Calculated properties

compound; space group; theory; result
Sc2W4Ge3C3; C2/c, monoclinic; r²SCAN; states at Fermi level with spin-orbit coupling 0.44 per eV per atom
Cd2PoSe; P-4m2, tetragonal; r²SCAN+rVV10; states at Fermi level with spin-orbit coupling 0.001 per eV per atom
Ho3Ag4Sn4; Immm, orthorhombic; r²SCAN; states at Fermi level with spin-orbit coupling 0.21 per eV per atom
Ti2WCo; P4/mmm; r²SCAN; "states at Fermi level with spin-orbit coupling 0.68 per eV per atom; cohesive energy with spin-orbit coupling 5.53 eV/atom"
Hf3Rh; P4/mmm, tetragonal; r²SCAN; "states at Fermi level with spin-orbit coupling 0.92 per eV per atom; cohesive energy with spin-orbit coupling 6.29 eV/atom"
LaIrGe2; Immm, orthorhombic; r²SCAN; states at Fermi level with spin-orbit coupling 0.44 per eV per atom
Ta4Nb3Mn; P4/mmm, tetragonal; r²SCAN; "states at Fermi level with spin-orbit coupling 1.04 per eV per atom; cohesive energy with spin-orbit coupling 6.53 eV/atom"
Ag3Au6Zn; P2_1/m, monoclinic; r²SCAN; states at Fermi level with spin-orbit coupling 0.29 per eV per atom
ScMgAu4; C2/m, monoclinic; r²SCAN; states at Fermi level with spin-orbit coupling 0.41 per eV per atom
RhIrZn2; Cm, monoclinic; r²SCAN; "states at Fermi level with spin-orbit coupling 0.31 per eV per atom; cohesive energy with spin-orbit coupling 3.94 eV/atom"
AuNbS3; Cmcm; r²SCAN; states at Fermi level with spin-orbit coupling 0.02 per eV per atom
ScCr2HfS6; R3, rhombohedral; r²SCAN; "states at Fermi level with spin-orbit coupling 0.34 per eV per atom; cohesive energy with spin-orbit coupling 4.93 eV/atom"
YPu3N4; Cmmm, orthorhombic; r²SCAN; states at Fermi level with spin-orbit coupling 0.56 per eV per atom
C18H8N4Se2Te2; P-1, triclinic; r²SCAN+rVV10; states at Fermi level with spin-orbit coupling 0.05 per eV per atom
TlAuUTe3; P2_1/m, monoclinic; r²SCAN+rVV10; states at Fermi level with spin-orbit coupling 0.55 per eV per atom
Ba2Pt3ZnSn4; P-4m2, tetragonal; r²SCAN; states at Fermi level with spin-orbit coupling 0.45 per eV per atom
Sr4Tl3Pb; I4/mmm, tetragonal; r²SCAN; states at Fermi level with spin-orbit coupling 0.51 per eV per atom
KFeUS3; Cmcm, orthorhombic; r²SCAN; states at Fermi level with spin-orbit coupling 0.30 per eV per atom
SnMoO4; Cmmm, orthorhombic; r²SCAN; states at Fermi level with spin-orbit coupling 0.24 per eV per atom
Hf5Co4Pd; P4/mmm, tetragonal; r²SCAN; states at Fermi level with spin-orbit coupling 0.56 per eV per atom
CrNpOSe2; C2/m, monoclinic; r²SCAN; states at Fermi level with spin-orbit coupling 0.32 per eV per atom
Co2AuZn3; Cmmm; r²SCAN; states at Fermi level with spin-orbit coupling 0.25 per eV per atom
LaPt2Au3; Imm2, orthorhombic; r²SCAN; states at Fermi level with spin-orbit coupling 0.19 per eV per atom
Ba5Au6; Cmmm, orthorhombic; r²SCAN; states at Fermi level with spin-orbit coupling 0.59 per eV per atom
MgPd4PtSb; P4/mmm, tetragonal; r²SCAN; states at Fermi level with spin-orbit coupling 0.30 per eV per atom
Nb3InSn; P2_1/m, monoclinic; r²SCAN; states at Fermi level with spin-orbit coupling 0.48 per eV per atom
ScHfRuGa; P4mm; r²SCAN; states at Fermi level with spin-orbit coupling 0.29 per eV per atom
AcVGe3; P6_3/mmc, hexagonal; r²SCAN; states at Fermi level with spin-orbit coupling 0.09 per eV per atom
BaPtAuZn2; I4mm; r²SCAN; states at Fermi level with spin-orbit coupling 0.42 per eV per atom
Sr3Pt8Sn; R3m, rhombohedral; r²SCAN; states at Fermi level with spin-orbit coupling 0.52 per eV per atom
Ca2PtGa; R3m, rhombohedral; r²SCAN+rVV10; states at Fermi level with spin-orbit coupling 0.61 per eV per atom
MgNi2Sn2; Pmmn; r²SCAN; states at Fermi level with spin-orbit coupling 0.38 per eV per atom